## LaCoH$_6$ in R-3m, no. 166
r²SCAN results
per-atom electron population of the occupied La(5d) states: 1.8
occupied La 5d band centre relative to the VBM: -2.73 eV
per-atom electron population of the occupied La(4f) states: 0.2
occupied La 4f band centre relative to the VBM: -1.41 eV
per-atom electron population of the occupied Co(3d) states: 7.9
occupied Co 3d band centre relative to the VBM: -0.81 eV

## orthorhombic LaTiO3 in Pnma, Ag substituting for Ti, 1 in 8
r²SCAN+SOC results
DOS within ~0.4 eV of E$_F$: 0.388 states/eV per atom